DFT results

Q: What does r²SCAN give for ScPd$_{2}$ZnAl$_{2}$ [P-3m1, #164]?
A: The formation energy is -0.69 eV/atom.